KNd₂NbO₆ (C2/m) by r2SCAN → mean on-site interatomic force constant (IFC) for K 58 N/m, mean on-site interatomic force constant (IFC) for Nd 210 N/m, mean on-site interatomic force constant (IFC) for Nb 615 N/m, mean on-site interatomic force constant (IFC) for O 185 N/m